Computed values

[r²SCAN] HgSrCs2F6 (Fm-3m): energy above the convex hull = 25 meV per atom, crystal binding energy relative to isolated atoms = 3.82 eV atom⁻¹, calculated density = 5.44 g/cc, E_form (SOC) = -2.928 eV atom⁻¹
[HSE06] RhSr2SbO6 (001) (P2_1/c), Sr2O2-terminated, with 2 O beneath, from the bulk band edges: surface electron affinity χ = 1.75 eV
[CHGNet 0.3.0 (machine-learned potential)] B11 AuTi, -0.8% uniaxial strain along [001] (remark: doubtful: it relaxed to a cell whose proportions differ from the given one's by over 8%): E_strained − E_unstrained = 0.289 meV per atom, uniaxial normal stress (compression negative) = -0.664 GPa
[r2SCAN+rVV10 shifted to the HSE06 gap] TiCs2Se3 (C2/m): refractive index nb at 589 nm = 2.15, refractive index at 589 nm in a direction 8° from the a axis = 2.35, refractive index approximately perpendicular to (001) at a wavelength of 589 nm = 2.42
[PBEsol] Mn2La2CGe2 (C2/m): unit cell dimension a = 11.10 Å, cell parameter along the b axis = 4.076 Å, c-axis lattice parameter = 7.233 Å, calculated density = 7.177 g/cc, average nearest-neighbor distance = 2.220 Å, angle β between the conventional lattice vectors a and c = 129.6 degrees
[r²SCAN] Co2LaB2C (I4/mmm): density of states at the Fermi energy = 0.35 per eV per atom
[r²SCAN] MgBeZn3Se5 (Imm2): hole conductivity effective mass (directional harmonic mean) = 0.387 mₑ
[r²SCAN] monoclinic zirconium oxide, point defect Si_Zr: ε(+/0) − Ev = 0.15 eV, ε(0/-) − Ev = 3.94 eV
[r2SCAN+rVV10] ordered W0.75Mo0.25Te0.5Se0.5S (P3m1) (remark: metallic, and in good metals electrons carry most of the heat): Pugh's ratio B/G = 1.44, longitudinal wave velocity = 3.60 km s⁻¹, shear-wave speed cs = 2.16 km s⁻¹, average sound velocity = 2.39 km s⁻¹, Debye temperature TD = 260 K, glass limit of κ_lat = 0.59 W/m·K
[r²SCAN] Cu2InTeS2 (Cc): bulk modulus = 68 GPa
[r²SCAN] TmMn2 (P63/mmc), (10-10) surface, ending in Tm2Mn over Mn: surface energy per unit area = 1.38 J/m²
[r2SCAN+rVV10] amorphous Si0.81Mg0.19O1.576N0.156 (remark: a learned potential made the glass): mass density (ρ) = 2.55 g/cc
[LDA] TiIrRuSn (I-4m2): calculated bandgap energy = 0.00 eV
[r2SCAN with HSE06 band edges] VRh on 4H-SiC(000-1) (remark: this method failed its lab check): Schottky barrier height for electrons = 1.08 eV, Schottky barrier height for holes = 2.05 eV
[r²SCAN] MoSc2O6 (100) (P4_2/mnm), O-terminated, with 2 O beneath, from the bulk band edges: E_vac − E_VBM = 7.72 eV
[PBEsol] ScZn2BiO6 (R3), Cu substituting for Zn (site 2 of 2), 1 in 8: net spin magnetic moment per cell = 1.046 Bohr magnetons, maximum site-projected spin moment = 0.623 Bohr magnetons
[r2SCAN+rVV10 with HSE06 band edges] ordered In0.5Al0.5Sb (I-42d), point defect Sb_i (remark: further charges may be stable): unpaired-spin count for q = +3 = 0.00, unpaired-spin count for q = +1 = 0.00, unpaired-spin count for q = 0 = 1, unpaired-spin count for q = -1 = 0.00
[r2SCAN+rVV10] Co3IrTe8 (C2/m): C44 = 38.5 GPa, C55 = 18.6 GPa, C66 = 19.4 GPa, C15 = 0.3 GPa, C25 = 8.8 GPa, C35 = -8.3 GPa
[r²SCAN] Mg2SiO4 (Cmc21): largest thickness-shear coupling k² = 3.8 %, maximum e31,f = 1.83 C/m2, maximum energy harvesting figure of merit = 20.5 GPa
[r2SCAN + SOC] BaSe2O5 (barium pyroselenite) (P2_1/c), holes (remark: The holes are so heavy that they may hop rather than move in bands, which the calculation assumes): Seebeck coefficient (1e+18 cm⁻³ doping, 600 K) = 789 μV/K, Seebeck coefficient (1e+19 cm⁻³ doping, 600 K) = 591 μV/K, Seebeck coefficient (1e+20 cm⁻³ doping, 600 K) = 392 μV/K, Seebeck coefficient (1e+21 cm⁻³ doping, 600 K) = 195 μV/K
[r²SCAN] A15 V3Ge (Pm-3n): plasma frequency = 3.52 eV, rms electron group velocity at EF = 2.22 ×10⁵ m/s, interconnect figure of merit ρλ = 9.51 ×10⁻¹⁶ Ω m², transport spin polarization = -17 %
[HSE06] Fe3ZnCa4Si8O24 (P2): largest sphere-integrated Fe moment magnitude = 3.49 Bohr magnetons
[r2SCAN+rVV10] AlZn2CuTe4 (I-42m), at 600 K: lattice thermal conductivity κL = 5.4 W/m·K, lattice thermal conductivity κl in the absence of isotopic disorder = 5.5 W/m·K, lattice thermal conductivity κL for 100 nm grains = 2.8 W/m·K, phonon thermal diffusivity Dph = 3.6 mm²/s, isochoric volumetric heat capacity = 1.48 MJ/(m³ K), anharmonic linewidth/frequency (heat-capacity-weighted, %) = 3.0
[r2SCAN+rVV10] Cmcm Pd3S(001) on Pna21 ZnSiN2(010): minimum atom–atom distance between film and substrate = 2.15 Å, interface dipole (ID) = -0.513 eV